{"compound": "Hg4BeSe5", "space_group": "I-4", "system": "N on Se's site, site 8g at 0.08 0.82 0.79, in the growth that favours it most", "method": "r²SCAN+rVV10 with HSE06 band edges", "remark": "further charges may be stable", "midgap formation energy [eV]": 3.26}
{"compound": "Mg3CdTe4", "space_group": "P-43m, cubic", "system": "interstitial H, defect formation energy minimized over growth conditions", "method": "r²SCAN+rVV10 with HSE06 band edges", "midgap formation energy [eV]": 2.03}